Simulation summary

compound, space group, functional, bulk modulus B [GPa]
VNb₅N₆, R32, SevenNet-l3i5 (machine-learned potential), 280